Computed values

Ga$_4$AlAs$_2$P$_3$ [#44] by HISS → volume of the conventional unit cell 419.7 Å³, number of formula units Z 2
Ce2Co12P7 [P-6] by r²SCAN → cell volume 253.7 Å³, number of formula units Z 1
BiMnCrO$_6$ [#102] by PBE+U → unit cell volume (18 atoms) 207.0 Å³
Sc$_5$Co$_4$Cu [#123] by r²SCAN → volume of the conventional unit cell 158.4 Å³, number of atoms in the cell 10
FeTi$_3$V$_2$(PO$_4$)$_6$ [#146] by r2SCAN+U → volume of the unit cell (hexagonal axes) 1321 Å³, number of atoms in the cell 108, volume per atom 12.23 Å³
TiNiCo$_6$ [#139] by PBEsol → unit-cell volume 172.5 Å³, number of atoms in the cell 16
InAl2N2Sb [P3m1] by PET-OMAD-S (machine-learned potential) → unit cell volume 101.6 Å³, number of formula units Z 1
Li$_3$LuAt$_6$ [#12] by r2SCAN+rVV10 → unit cell volume 704.6 Å³, number of atoms in the cell 20, volume per atom 35.23 Å³